Computed values

- tetragonal Ni1 Pd9 Pt2 (space group P4/mmm, No. 123): r²SCAN + spin-orbit coupling spin magnetization 0.34 T